## MnS6F2 (C2/m)
r2SCAN+rVV10 results
minimum distance from Mn to its nearest neighbors: 2.156 Å
maximum distance from Mn to its first-shell neighbors: 2.156 Å